trigonal As1 Br6 Ni1 Rb1 (space group No. 149) by r²SCAN+U+rVV10 → hole effective mass in the ab plane 5.5 m0, m_h* (∥ c) 21 m0
monoclinic Mg4 Si1 Te6 (space group No. 9) by r²SCAN+rVV10 → effective mass of holes at 3° to the a-axis 0.36 m0, m_h* along b 0.81 m0, hole mass 3° off the ab-plane normal 3.2 m0
orthorhombic Al1 O4 Sc1 Zn1 (space group No. 74) by DFT-r2SCAN → effective mass of holes in the a direction 1.3 m0, m_h* (∥ c) 2.0 m0, m_h* along b 4.5 m0
orthorhombic Ag2 As1 Na4 P1 (space group No. 38) by DFT-r2SCAN → effective mass of holes in the a direction 0.35 m0, m_h* along b 0.89 m0, m_h* (∥ c) 1.4 m0
trigonal Ag6 F8 Pd1 (space group No. 162) by DFT-r2SCAN → hole effective mass in the ab plane 20 m0, m_h* (∥ c) 16 m0
monoclinic C19H16ClNO3 (space group No. 4) by r²SCAN+rVV10 → m_h* along b 14 m0, hole effective mass at 13° from [101] 42 m0
orthorhombic Ge2 P6 Sr5 (space group No. 55) by r²SCAN+rVV10 → m_h* (∥ c) 0.21 m0, m_h* along b 3.0 m0, effective mass of holes in the a direction 8.3 m0
monoclinic Ca1 Mo1 O3 (space group No. 14) by r²SCAN+U → m_h* (∥ c) 2.1 m0, m_h* along b 4.0 m0